The (130) face of Cs3Bi2V3O12 (space group C2/c) was studied in DFT (r2SCAN), where its surface energy equals 0.37 J/m2.
Within r2SCAN+rVV10, a Sb(01-12) contact to 1L-BiOI is found to have a unrelaxed work of separation of 0.269 J/m², a spacing of 3.605 Å and a work function of the contact of 4.330 eV.
Within DFT (r2SCAN), MnGa2SeS3 (space group P1) (evaluated at temperature T = 300 K) is found to have a cubic forces at classical thermal displacements percent of harmonic of 19, a four phonon percent of heat carrying phonons scattering of 8 and a tunnelling percent of conductivity of 1.
N-site C (C_{N}) in Mg2GeSiN4 (space group Pmn2_1) (Wyckoff site 4b, x = 0.24, y = 0.81, z = 0.09, growth conditions minimizing the defect formation energy) was studied in r2SCAN with HSE06 band edges (remark: further charges may be stable), where its formation energy with Fermi level in mid gap equals 2.66 eV.
Within hybrid DFT (HSE06), ReOBr4 (space group I4/m) is found to have a calculated band gap of 0.49 eV.
SrMg14NiO16 (space group P4/mmm) was studied in r2SCAN+U, where its electron density of states mass equals 19 m_e, its effective density of conduction states at 300 K equals 2.1e+21 per cm³, its distance to the next conduction band of its spin equals 0.19 eV, its hole mass equals 0.77 m_e, its hole density of states mass equals 5.2 m_e and its effective density of valence states at 300 K equals 3e+20 per cm³.
Within DFT (r2SCAN), the (101) surface of MnIr4 (space group I4/m) (ending in half a plane of Mn over Ir) is found to have a tensile surface stress averaged over directions of 1.7 N/m.
Ba3Fe2PbO9 (space group P-3m1) was studied in DFT-PBEsol (remark: not the ground state), where its magnetic moment equals 0.49 μB/atom.